Computed values

Within r2SCAN with HSE06 band edges, a Mg dopant on an Al site (MgAl) in cubic AlP (remark: further charges may be stable) is found to have a charge-state transition level (-1/0) referenced to the VBM of 0.50 eV and a charge-state transition level (-1/0) under the CBM of 1.79 eV.
Within r2SCAN with HSE06 band edges, Al on Pb's site in Rb2PbO3 (Pnma) is found to have a charge-state transition level (0/+1) referenced to the VBM of 1.33 eV, a charge-state transition level (-1/0) referenced to the VBM of 1.93 eV and a charge-state transition level (-1/0) under the CBM of 0.81 eV.